Simulation summary

| crystal | theory | remark | result |
|---|---|---|---|
| α-FeSi<sub>2</sub> on an InGaAs<sub>2</sub>(001) substrate | r2SCAN with HSE06 band edges | this method failed a lab check: a barrier's change between two contacts on one III–V crystal; this method failed a lab check: a barrier's change between two nitrides or other such compounds on Si or Ge | E<sub>c</sub> − E<sub>F</sub> at the interface -0.21 eV; E<sub>F</sub> − E<sub>v</sub> at the interface 0.73 eV |
| CaAu<sub>5</sub> on a zinc oxide (10-10) substrate | r2SCAN with HSE06 band edges | this method failed its lab check | E<sub>c</sub> − E<sub>F</sub> at the interface -0.01 eV; E<sub>F</sub> − E<sub>v</sub> at the interface 2.51 eV |
| ZrPt<sub>3</sub> on an InAlP<sub>2</sub>(001) substrate | r2SCAN with HSE06 band edges | this method failed its lab check | E<sub>c</sub> − E<sub>F</sub> at the interface 1.04 eV; E<sub>F</sub> − E<sub>v</sub> at the interface 1.20 eV |
| gallium arsenide covered by amorphous AlYO<sub>3</sub> | r2SCAN with hybrid band edges | a learned potential made the glass; this method failed its lab check | conduction-band edge of AlYO<sub>3</sub> above that of GaAs 2.01 eV; valence-band edge of GaAs above that of AlYO<sub>3</sub> 3.177 eV |
| trinickel silicide on a silicon(110) substrate, with segregated Al | r2SCAN with HSE06 band edges | this method failed its lab check | E<sub>c</sub> − E<sub>F</sub> at the interface 0.50 eV; E<sub>F</sub> − E<sub>v</sub> at the interface 0.62 eV |
| P6222 NbGe2(10-11) on R-3c Al2O3(01-12), fit 4 | r2SCAN+rVV10 with HSE06 band edges | this method failed a lab check: a barrier's change between two metals on one substrate | E<sub>c</sub> − E<sub>F</sub> at the interface 3.85 eV; E<sub>F</sub> − E<sub>v</sub> at the interface 4.35 eV |
| iridium(110) [Fm-3m] deposited on Ba<sub>3</sub>As<sub>2</sub>O<sub>8</sub>(01-12) [R-3m] | r2SCAN+rVV10 with HSE06 band edges | this method failed a lab check: a barrier's change between two metals on one substrate | E<sub>c</sub> − E<sub>F</sub> at the interface 2.76 eV; E<sub>F</sub> − E<sub>v</sub> at the interface 3.51 eV |
| cobalt aluminide (100) [Pm-3m] deposited on silver aluminum telluride (103) [I-42d], fit 2 | r2SCAN+rVV10 with HSE06 band edges | this method failed a lab check: a barrier's change between two metals on one substrate | E<sub>c</sub> − E<sub>F</sub> at the interface 1.65 eV; E<sub>F</sub> − E<sub>v</sub> at the interface 0.317 eV |